With SevenNet-l3i5 (machine-learned potential), we obtain for tetragonal W2YSi2C (P4/mmm, tetragonal) a cell volume V (Z = 1) of 94.24 Å³ and a volume per atom of 15.71 Å³.
With r2SCAN, we obtain for beta-MnS a unit cell volume (Z = 4) of 170.2 Å³.
With AM05, we obtain for tetragonal CeC2 (I4/mmm, tetragonal) a unit cell volume of 85.98 Å³ and a number of atoms in the cell of 6.
With HISS, we obtain for Pt9CdIn2 (P-3m1) a volume of the conventional unit cell of 190.4 Å³ and a number of formula units Z of 1.
Calculations on rock-salt HgSe (Fm-3m) with r2SCAN yield a cell volume V of 190.1 Å³ and a number of atoms in the cell of 8.
Calculations on orthorhombic NiCo2Fe3 (Cmmm, orthorhombic) with MACE-MPA-0 (machine-learned potential) (remark: doubtful: it relaxed to a cell whose proportions differ from the given one's by over 8%) yield a volume of the conventional unit cell of 140.2 Å³ and a number of atoms in the cell of 12.
With rev-vdW-DF2, we obtain for zinc-blende BeS (F-43m, cubic) a cell volume (8 atoms) of 115.1 Å³ and a volume per atom of 14.39 Å³.
Calculations on orthorhombic PdBaGe3 (Cmcm, orthorhombic) with r2SCAN yield a cell volume (20 atoms) of 436.8 Å³ and a volume per atom of 21.84 Å³.
Calculations on Y2PtAl6 (P-3m1) with r2SCAN yield a cell volume (9 atoms) of 170.1 Å³ and a volume per atom of 18.90 Å³.
With r2SCAN+U, we obtain for tetragonal CrYO4 (I4122, tetragonal) a unit-cell volume of 316.1 Å³ and a number of atoms in the cell of 24.
With r2SCAN, we obtain for tetragonal AlCuTi2 (P4/mmm, tetragonal) a cell volume V (4 atoms) of 60.05 Å³.
With r2SCAN, we obtain for rhombohedral In5NP4 (R3m, rhombohedral) a volume of the conventional unit cell (hexagonal axes, 30 atoms) of 708.9 Å³.